At the r2SCAN+rVV10 level, Sr3Pt4Sb4 in Immm shows an absorption cross section per unit volume of a small sphere in water from 400 to 700 nm of 23 μm²/μm³ and an absorption cross section per unit volume of a small sphere in water from 700 to 1350 nm of 6.7 μm²/μm³.

At the DFT-r2SCAN level, Zr61Y39 glass (remark: a learned potential made the glass; some cells are partly ordered; not converged) shows a thermopower S at T = 300 K of 0.6 uV/K.